GaGeNSc4 [Cmcm] | r2SCAN meta-GGA | absorption cross section per unit volume of a small sphere in water from 400 to 700 nm 16 μm²/μm³ | absorption cross section per unit volume of a small sphere in water from 700 to 1350 nm 4.5 μm²/μm³
AgAu2Ca3 [Cmmm] | r2SCAN meta-GGA | absorption cross section per unit volume of a small sphere in water from 400 to 700 nm 41 μm²/μm³ | absorption cross section per unit volume of a small sphere in water from 700 to 1350 nm 7.8 μm²/μm³
Br3C2Gd4 [Pnma] | r2SCAN meta-GGA | absorption cross section per unit volume of a small sphere in water from 400 to 700 nm 9.7 μm²/μm³ | absorption cross section per unit volume of a small sphere in water from 700 to 1350 nm 5.3 μm²/μm³
As2AuPd5 [Immm] | r2SCAN meta-GGA | absorption cross section per unit volume of a small sphere in water from 400 to 700 nm 21 μm²/μm³ | absorption cross section per unit volume of a small sphere in water from 700 to 1350 nm 4.8 μm²/μm³